First-principles data

gadolinium aluminum americium oxide (Gd3Al4AmO12) (space group Pm); r2SCAN; 300 K effective density of valence-band states N_V: 3.5e+20 cm^-3; separation of the two highest valence bands in the VBM spin channel: 0.03 eV; absolute energy difference between the majority- and minority-spin VBMs: 2.05 eV
Eu2CN2Br2 (space group C2/m); r2SCAN; 300 K effective density of valence-band states N_V: 7.3e+20 cm^-3; separation of the two highest valence bands in the VBM spin channel: 0.00 eV